When trigonal Al2Ru3Ti (P-3m1, no. 164) is calculated with AM05, the unit cell volume (6 atoms) is 81.14 Å³ and the volume per atom is 13.52 Å³.